Simulation summary

SrCu3Zr4O12 (Im-3) | r2SCAN+U | computed band gap 2.2 eV
PmP3O9 (Cc) | r2SCAN | electron mass (along b) 0.58 m_e | electron mass (across that direction) 0.57 m_e